{"formula": "SnCsBrI2 perovskite", "sg": "P4/mmm", "xc": "r2SCAN", "volume of the unit cell [Å³]": 227.3, "number of atoms in the cell": 5, "volume per atom [Å³]": 45.47}
{"formula": "In2GaAlSb3As", "sg": "Pmm2", "xc": "PET-OMat-S (machine-learned potential)", "unit cell volume [Å³]": 252.1, "number of formula units Z": 1, "volume per atom [Å³]": 31.52}
{"formula": "CuMgS2O8", "sg": "P2_1/c", "xc": "r2SCAN+U", "cell volume [Å³]": 276.5, "number of formula units Z": 2}
{"formula": "Na2Pt3Sb", "sg": "R-3m", "xc": "r2SCAN", "unit cell volume (hexagonal axes, 18 atoms) [Å³]": 339.5, "volume per atom [Å³]": 18.86}
{"formula": "calcium metavanadate", "sg": "C2/m", "xc": "HSE06", "unit cell volume (Z = 2) [Å³]": 272.6}
{"formula": "CrB-type NiPr", "xc": "optB86b-vdW", "unit-cell volume [Å³]": 174.2, "number of atoms in the cell": 8}
{"formula": "GaV3Ta3Ge", "sg": "R3", "xc": "PBEsol", "unit cell volume (hexagonal axes, 24 atoms) [Å³]": 361.0}
{"formula": "Be4URbAs4", "sg": "P4/mmm", "xc": "r2SCAN", "cell volume (10 atoms) [Å³]": 187.6}
{"formula": "TaHfTiSe6", "sg": "Cm", "xc": "r2SCAN+D3(BJ)", "volume of the unit cell (18 atoms) [Å³]": 413.9, "volume per atom [Å³]": 22.99}
{"formula": "Ir2LiB", "sg": "P6_3/mmc", "xc": "r2SCAN", "unit-cell volume (Z = 2) [Å³]": 97.68, "volume per atom [Å³]": 12.21}
{"formula": "Mn2La2O3Se2", "sg": "I4/mmm", "xc": "PBEsol", "remark": "not the ground state", "cell volume [Å³]": 303.9, "number of atoms in the cell": 18}
{"formula": "Cu2Y", "sg": "Imma", "xc": "PBEsol", "volume of the unit cell [Å³]": 205.8, "number of atoms in the cell": 12}
{"formula": "TiBa2Si2O8", "sg": "P4bm", "xc": "MACE-MPA-0 (machine-learned potential)", "volume of the conventional unit cell (26 atoms) [Å³]": 396.8}
{"formula": "LiScNiSi", "sg": "F-43m", "xc": "B3LYP", "unit cell volume [Å³]": 215.1, "number of formula units Z": 4}
{"formula": "AlNiRhY2", "sg": "Imm2", "xc": "r2SCAN+rVV10", "unit cell volume [Å³]": 192.0, "number of formula units Z": 2, "volume per atom [Å³]": 19.20}
{"formula": "B4N3As", "sg": "Amm2", "xc": "GFN1-xTB (tight binding)", "conventional cell volume (Z = 2) [Å³]": 126.5}
{"formula": "Cr4N3", "sg": "I4/mmm", "xc": "SevenNet-0 (machine-learned potential)", "unit-cell volume (14 atoms) [Å³]": 125.5}
{"formula": "InCo22C6", "sg": "F-43m", "xc": "PBE", "unit-cell volume [Å³]": 1118, "number of atoms in the cell": 116}
{"formula": "pyrite-type PbO2", "sg": "Pa-3", "xc": "r2SCAN", "cell volume V [Å³]": 154.6, "number of atoms in the cell": 12}
{"formula": "ZrLa4N5", "sg": "C2/m", "xc": "r2SCAN", "unit cell volume (Z = 2) [Å³]": 339.8}
{"formula": "ZnMg3Cd2S6", "sg": "Cm", "xc": "r2SCAN", "conventional cell volume [Å³]": 552.5, "number of formula units Z": 2, "volume per atom [Å³]": 23.02}
{"formula": "K2Si4O9", "sg": "P63/m", "xc": "rev-vdW-DF2", "cell volume V (30 atoms) [Å³]": 365.1, "volume per atom [Å³]": 12.17}
{"formula": "AuPd2NiSi4", "sg": "Pm", "xc": "MACE-MPA-0 (machine-learned potential)", "conventional cell volume (16 atoms) [Å³]": 234.1}
{"formula": "B1 scandium(III) nitride", "xc": "r2SCAN", "unit cell volume [Å³]": 91.01, "number of formula units Z": 4}
{"formula": "Sr2HfTiO6", "sg": "Amm2", "xc": "MACE-MPA-0 (machine-learned potential)", "cell volume (20 atoms) [Å³]": 268.7}
{"formula": "Cu3SiO5", "sg": "P2_1/m", "xc": "r2SCAN", "cell volume V [Å³]": 199.6, "number of atoms in the cell": 18}
{"formula": "ZrPaAs2", "sg": "R-3m", "xc": "r2SCAN", "volume of the conventional unit cell (hexagonal axes, Z = 3) [Å³]": 268.2}
{"formula": "fcc lanthanum metal", "sg": "Fm-3m", "xc": "MACE-MPA-0 (machine-learned potential)", "unit cell volume [Å³]": 147.2, "number of atoms in the cell": 4}
{"formula": "MgRh2Ca2", "sg": "Immm", "xc": "r2SCAN", "unit cell volume [Å³]": 212.9, "number of formula units Z": 2}
{"formula": "ZnHg5Se5Te", "sg": "Pmm2", "xc": "Stillinger-Weber (force field)", "conventional cell volume [Å³]": 337.4, "number of formula units Z": 1}
{"formula": "BiGaS2", "sg": "P2/c", "xc": "PET-OMat-S (machine-learned potential)", "unit cell volume [Å³]": 186.8, "number of formula units Z": 2}
{"formula": "manganese(II) chromate", "sg": "Pc", "xc": "r2SCAN+U", "unit cell volume (Z = 2) [Å³]": 122.6}